Calculated properties

Ca3Y2Sb4 (P212121)
functional: r2SCAN meta-GGA
density: 4.82 g/cm³
energy above competing phases: 26 meV/atom
cohesive energy: 4.03 eV/atom

CaCoC (P42/mmc)
functional: r2SCAN meta-GGA
volume: 16 Å³ per atom

WK$_4$O$_5$ (No. 79), ε$_{biax}$ = +2% in the (110) plane, all other strains zero
functional: PET-OMat-S (machine-learned potential)
energy relative to the unstrained cell: 2.945 meV/atom
mean in-plane stress, positive in tension: 1.166 GPa

LiAl7 (P4/mmm)
functional: r2SCAN meta-GGA
energy above competing phases: 20 meV/atom
states at Fermi level: 0.36 per eV per atom

In$_3$Au$_5$Ba$_2$ (No. 115)
functional: r2SCAN meta-GGA
mean Bader basin volume (Ba): 27.1 Å³
mean Bader basin volume (Au): 26.2 Å³
mean Bader basin volume (In): 25.5 Å³

ordered CuIn$_{0.5}$Al$_{0.5}$S$_2$ (No. 121)
functional: Boltzmann equation in r2SCAN
share of the lattice thermal conductivity that is tunnelling between modes in r2SCAN at 300 K: 1.69 %
ratio of the best direction's lattice thermal conductivity to the worst's at 300 K by the Boltzmann equation in r2SCAN: 1.19
lattice thermal conductivity in its worst direction at 300 K by the Boltzmann equation in r2SCAN: 6.03 W/(m K)
mean width of the phonons, as a share of their frequency, in r2SCAN at 300 K: 2.9 %
mean lattice thermal conductivity at 300 K by the Boltzmann equation in r2SCAN: 6.77 W/(m K)

Sr3Pd7Pt2 (R-3m)
functional: r2SCAN meta-GGA
nearest neighbours (Pd–Pt): 2.68 Å
nearest neighbours (Pd–Pd): 2.74 Å
nearest neighbours (Sr–Pd): 3.15 Å
nearest neighbours (Sr–Pt): 3.18 Å

Cu2S (P43212), interstitial S, in the growth that favours it most
functional: r2SCAN with HSE06 band edges
formation energy with Fermi level at valence band top (charge +2): 2.84 eV
formation energy with Fermi level at valence band top (charge 0): 2.01 eV
formation energy with Fermi level at valence band top (charge -1): 4.25 eV
formation energy with Fermi level at valence band top (charge -2): 5.69 eV

IrRhMg$_4$Ge$_2$ (10$\bar{1}$0) (No. 187), outermost layer Mg$_2$Rh, subsurface Mg$_2$Ir and, on the other side, outermost layer 2 Ge, subsurface Mg$_2$Ir
functional: r2SCAN meta-GGA
mean surface energy: 1.43 J/m²
mean tensile surface stress averaged over directions: 1.4 N/m

CuPd$_{14}$W (No. 123)
functional: r2SCAN meta-GGA
field gradient Vzz (W): -2.59 ×10²¹ V/m²
field gradient's asymmetry (W): 0.00
field gradient Vzz (Cu): 1.28 ×10²¹ V/m²
field gradient's asymmetry (Cu): 0.00
quadrupole coupling size (Cu): 6.81 MHz
highest NQR line (Cu): 3.41 MHz

C$_{10}$H$_4$CuN$_5$O$_2$ (No. 2)
functional: r2SCAN+SOC
valence spin splitting: 0.00 meV
valence spin splitting coefficient α: 0.00 eV Å
conduction spin splitting: 0.00 meV
conduction spin splitting coefficient α: 0.00 eV Å

BaF$_2$ (No. 194)
functional: r2SCAN meta-GGA
distance to the next valence band: 0.23 eV

Sn$_3$GeO$_5$ (No. 4), temperature: 300, carriers: holes, doping: 19
functional: AMSET in r2SCAN
mobility of holes at 300 K by AMSET: 10 cm²/(V s)
Seebeck coefficient with 10¹⁹ holes per cm³ at 300 K by AMSET: 256 μV/K
peak power factor with holes at 300 K by AMSET: 4.6 μW/(cm K²)

NiAg$_2$TlF$_8$ (No. 10)
functional: r2SCAN+U
volume: 15 Å³ per atom

Na3SeF (Pm-3m)
functional: r2SCAN+D3(BJ)
formation energy: -2.0 eV per atom

CuCo$_3$ (No. 166)
functional: r2SCAN meta-GGA
reflectance (450 nm): 58 %
reflectance (550 nm): 63 %
reflectance (633 nm): 65 %
reflectance (650 nm): 66 %